With r²SCAN, we obtain for Au₅YCa₄ in P4/mmm a resistivity times mean free path along worst axis of 13.1 ×10⁻¹⁶ Ω m².
Calculations on CaAg2Au4Ge in R-3m with r²SCAN yield a nearest neighbours (Au–Ge) of 2.61 Å, a nearest neighbours (Ag–Au) of 2.80 Å and a nearest neighbours (Ca–Au) of 3.01 Å.
Calculations on the (110) surface of Zn₂P₂S₆ in C2/m (S-terminated, with Zn, S, S and P beneath, from the bulk band edges) with r²SCAN+rVV10 yield a surface ionization energy of 6.10 eV.
With HSEsol, we obtain for NiWHf₂ in P4/mmm (on the lattice of Ti2WNi) a lowest optical phonon at the zone centre (negative if imaginary) of 106.7 cm⁻¹.
With r²SCAN with the gap of HSE06, with independent particles, we obtain for Ge₄SiO₄TeSe₅ in C2 a film's extinction coefficient k at 193 nm of 1.19 and a film's refractive index n at 193 nm of 2.33.
With r²SCAN, we obtain for GaIn₈Mg₂ in P4/mmm a nearest neighbours (In–Ga) of 2.95 Å, a nearest neighbours (Mg–In) of 3.21 Å and a nearest neighbours (In–In) of 3.23 Å.
Calculations on BiSmO₃ in C2/m with r²SCAN shifted to the HSE06 gap (remark: 4f levels left out) yield an onset of direct absorption at 1 per μm of 3.60 eV, a calculated onset above band gap of 0.19 eV, an onset of direct absorption at 10 per μm of 4.49 eV and a direct absorption at 589 nm of 0.00 per μm.
Calculations on Ga₃In₁₄Pt₂O₈F₁₅ in R-3 with HSE06 yield a calculated band gap of 3.07 eV.
Calculations on BiSn₂Cu₄Sb in F222 with r²SCAN yield a density of states within about 0.2 eV of the Fermi level of 0.420 states/eV per atom.
With r²SCAN + spin-orbit coupling, we obtain for SiP in R3m a valence spin splitting of 0.00 meV and a conduction spin splitting of 0.00 meV.
With r²SCAN, we obtain for hexagonal Y₂O₂S in P-3m1 a mean electron mass of 0.70 m_e.
With r²SCAN+U, we obtain for CuSeO₃ in Pbca an energy above hull of 0.0 meV/atom and a density of 4.91 g/cm³.
Calculations on FeMn₃B₃C in Pm (+2.4% biaxial strain in the (001) plane, other dimensions held) with HSE06 (remark: doubtful: it relaxed to a cell whose proportions differ from the given one's by over 8%) yield a calculated band gap of 0.00 eV.
With r²SCAN, we obtain for Au₁₂Pd₅La₂ in R-3m a states at the Fermi level per eV per atom of its element (La 5d) of 0.46, a states at the Fermi level per eV per atom of its element (La 4f) of 0.067, a states at the Fermi level per eV per atom of its element (Pd 4d) of 0.26 and a states at the Fermi level per eV per atom of its element (Au 5d) of 0.093.
Calculations on C₁₆H₁₄O₂S in P-1 with r²SCAN+rVV10 yield an electrons per atom (filled shells, S 3p) of 3.8 and a band centre from the valence band top (filled shells, S 3p) of -3.10 eV.
With r²SCAN+rVV10, we obtain for NpHgGeI₆ in P312 a quadrupole coupling size (I) of 390 MHz and a highest NQR line (I) of 110 MHz.
With r²SCAN, we obtain for V₂MgK₂O₇ in P4₂/mnm an energy above hull of 0.0 meV/atom, a cohesive energy of 5.36 eV/atom and a density of 2.64 g/cm³.
Calculations on PdFeHf₂Sb₂ in I-42d with r²SCAN + spin-orbit coupling (remark: The undoped crystal's own electrons and holes change the coefficient by 10 μV/K or more up to 10¹⁹ per cm³ at 900 K, and the second set's often at heavier doping and lower temperature too. Those values hang on the gap, and on giving electrons and holes the same relaxation time. HSE06 gives these bands a gap of 1.20 eV) yield a undoped Seebeck coefficient (600 K) of -180 μV/K and a undoped Seebeck coefficient (900 K) of -147 μV/K.
With r²SCAN, we obtain for SnMn₂S₄ in Cmmm (at 300 K) a lattice thermal conductivity of 2.7 W/(m K), an isotopically pure lattice thermal conductivity of 2.7 W/(m K), a lattice thermal conductivity in 100 nm grains of 1.9 W/(m K), a lattice thermal diffusivity of 1.4 mm²/s, an isochoric heat capacity of 1.90 MJ/(m³ K) and a heat capacity weighted anharmonic linewidth percent of frequency of 4.7.
With HSE06+D3, we obtain for rock-salt MgSe in Fm-3m an energy of formation of -1.50 eV/atom. In the lab, it shows a formation enthalpy of -272.3 kJ/mol (rocksalt, 298 K).
With r²SCAN+U, we obtain for CuCrO2 in P63/mmc a hole mass (in the ab plane) of 2.5 m_e and a hole mass (along c) of 11 m_e.
Calculations on Ga₁₂FeU₄ in Im-3m with r²SCAN yield a mean Bader charge (U) of 1.24 e, a mean Bader charge (Fe) of -0.06 e and a mean Bader charge (Ga) of -0.41 e.
Calculations on creedite (Ca₃Al₂(SO₄)(OH)₂F₈·2H₂O) with HSE06 yield a calculated band gap of 7.81 eV.
Calculations on non-crystalline SiO₂–Al₂O₃–Sc₂O₃ (64.9 mol% SiO₂, 29.1 mol% Al₂O₃, 6.1 mol% Sc₂O₃) with a learned potential yield a density of 2.580 g/cm³, a number density of 74.730 atoms/nm³ and a mean coordination of the cations of 4.258.
With r²SCAN, we obtain for X2-Y₂SiO₅ a rms displacement along one axis at 0 K (Y) of 0.036 Å, a rms displacement along one axis at 0 K (Si) of 0.040 Å and a rms displacement along one axis at 0 K (O) of 0.057 Å.
With r²SCAN+rVV10, we obtain for ordered Ba₀.₅Ca₀.₅Te in I4₁/amd a mean Bader charge (Ba) of 1.39 e, a mean Bader charge (Ca) of 1.51 e and a mean Bader charge (Te) of -1.45 e.
Calculations on NiCd₆O₈ in Fm-3m with r²SCAN+U yield a distance to the next valence band of 0.00 eV.
With r²SCAN, we obtain for LaMgIn in Imma an interband ε2 (0.5 eV) of 43, an interband ε2 (0.75 eV) of 51, an interband ε2 (1 eV) of 39, an interband ε2 (1.25 eV) of 36, an interband ε2 (1.5 eV) of 33 and an interband ε2 (2 eV) of 22.
With r²SCAN, we obtain for AlNi₃Mg₂ in R-3m a plasma energy (a) of 3.4 eV and a plasma energy (c) of 5.0 eV.
Calculations on the O 1s core level of hematite (Fe₂O₃) with r²SCAN+U yield a binding energy from the valence band top of 528.17 eV.
Calculations on a cubic ScNiSb(100)/hexagonal SrAgP(10-10) stack with r²SCAN+rVV10 yield a shortest distance across of 2.23 Å.
Calculations on K2Mg2Ge2O7 in P-31m with r²SCAN yield a quadrupole coupling size (Mg) of 0.434 MHz, a highest NQR line (Mg) of 0.130 MHz, a field gradient Vzz (Ge) of 11.5 ×10²¹ V/m², a field gradient's asymmetry (Ge) of 0.00, a quadrupole coupling size (Ge) of 54.7 MHz and a highest NQR line (Ge) of 9.12 MHz.